With EAM (force field), we obtain for monoclinic Pt$_2$Ni$_3$Cu$_5$ (C2/m) a unit cell volume (Z = 2) of 231.2 Å³. Calculations on chalcopyrite CuGaSe$_2$ (I$\bar{4}$2d) with PET-OMat-S (machine-learned potential) yield a unit cell volume (Z = 4) of 361.9 Å³. Calculations on orthorhombic Mn$_2$Ta$_5$S$_{10}$ (C222$_1$) with r²SCAN+rVV10 yield a unit cell volume (68 atoms) of 1210 Å³ and a volume per atom of 17.79 Å³. Calculations on BeO (F-43m) with DFT (r2SCAN) yield a volume of the unit cell of 54.93 Å³ and a number of formula units Z of 4. With DFT (r2SCAN), we obtain for tetragonal Mg$_{24}$HgZn$_7$O$_{32}$ (P4/mmm) a unit-cell volume of 615.0 Å³, a number of formula units Z of 1 and a volume per atom of 9.610 Å³. With DFT (LDA), we obtain for Hg2AsI2 (P-1) a cell volume V of 311.6 Å³ and a number of formula units Z of 2. With r²SCAN+U+rVV10, we obtain for trigonal Fr$_3$NaMn$_2$Cl$_8$ (P$\bar{3}$m1) a volume of the unit cell (Z = 1) of 454.2 Å³. Calculations on PbBiO2Cl (I4mm) with DFT (r2SCAN) yield a unit cell volume of 196.2 Å³, a number of formula units Z of 2 and a volume per atom of 19.62 Å³. With DFT (PBEsol), we obtain for hexagonal CoReAs$_2$ (P6$_3$/mmc) a unit cell volume of 115.7 Å³ and a number of atoms in the cell of 8. Calculations on triclinic BaCrP$_2$O$_7$ (P$\bar{1}$) with hybrid DFT (HSE06) yield a volume of the unit cell (Z = 2) of 294.5 Å³ and a volume per atom of 13.39 Å³. Calculations on Ag3Pd2Sn (C2) with r²SCAN+SOC yield a unit cell volume (Z = 2) of 204.7 Å³. Calculations on monoclinic MnFeAs$_2$O$_6$ (Cm) with DFT (PBE) yield a volume of the conventional unit cell of 267.3 Å³ and a number of formula units Z of 2.